{"formula": "hexagonal Cs₂Pb₂(CO₃)TeF₂", "sg": "P6̄m2, no. 187", "xc": "HSE06 with spin-orbit coupling", "spin splitting at the conduction edge in HSE06 [meV]": 1494, "band gap with spin-orbit coupling in HSE06 [eV]": 0.80, "spin splitting at the valence edge in HSE06 [meV]": 452, "excess of the least direct gap over the band gap with spin-orbit coupling in HSE06 [eV]": 0.00, "valley splitting of the valence edge in HSE06 [meV]": 452}